- Cs₂AgGaCl₆ (cesium silver gallium chloride) [No. 225]: DSH theoretical smallest direct gap 3.873 eV
- K₃In₃RuO₈ (potassium indium ruthenium oxide) [No. 166]: r2SCAN shifted to the HSE06 gap refractive index at long wavelengths 1.97, electronic permittivity 3.87, refractive index at 589 nm 1.76, birefringence at long wavelengths 0.193, birefringence at 589 nm 0.082, onset of direct absorption at 1 per μm 1.88 eV